Computed values

Compound; Symmetry; Functional; Remark; Result
tetragonal MnSnSr; P4/nmm; r²SCAN; -; unit cell volume (6 atoms) 168.4 Å³
rhombohedral scandium oxide (Sc2O3); R-3c; GGA-PBE; -; unit cell volume (hexagonal axes, Z = 6) 356.6 Å³
orthorhombic H4Mg2Os; Cmcm; r²SCAN+rVV10; -; "unit cell volume 280.8 Å³; number of atoms in the cell 28"
Zr2V2CN3; Cmmm; r²SCAN; -; "unit cell volume 172.6 Å³; number of formula units Z 2"
tetragonal Ge4Pd; P4/nbm; r²SCAN+rVV10; -; "unit cell volume 180.4 Å³; number of atoms in the cell 10"
hexagonal GaGeTa2; P63/mmc; PET-OMat-S (machine-learned potential); -; unit cell volume (8 atoms) 146.7 Å³
rhombohedral silicon phosphide (SiP); R3m; rVV10; doubtful: it relaxed to a cell whose proportions differ from the given one's by over 8%; "unit cell volume (hexagonal axes) 251.8 Å³; number of formula units Z 6; volume per atom 20.98 Å³"
orthorhombic GeSi7; Amm2; vdW-DF-cx; -; "unit cell volume 328.8 Å³; number of formula units Z 2"
cubic AuMn; Pm-3m; GGA-PBE; -; "unit cell volume 33.06 Å³; number of formula units Z 1; volume per atom 16.53 Å³"
tetragonal Fe2La3O7; I4/mmm; r²SCAN+rVV10; -; unit cell volume (Z = 2) 309.4 Å³
tetragonal SiTaV; P4/nmm; GGA-PBEsol; -; unit cell volume (6 atoms) 86.36 Å³
orthorhombic AsBa2NSr; Ama2; HSE; -; "unit cell volume 585.6 Å³; number of atoms in the cell 20"
tetragonal Nb4SiZn; P4/mcc; GGA-PBEsol; -; "unit cell volume 193.8 Å³; number of atoms in the cell 12; volume per atom 16.15 Å³"
tetragonal Ta2Tc3Ti4; I4mm; r²SCAN; -; "unit cell volume 284.8 Å³; number of atoms in the cell 18"
monoclinic bismuth ferrite (BiFeO3); Pm; GGA-PBEsol; not the ground state; unit cell volume (Z = 1) 66.97 Å³
cubic CuSbSn; F-43m; SevenNet-0 (machine-learned potential); -; "unit cell volume 283.1 Å³; number of atoms in the cell 12"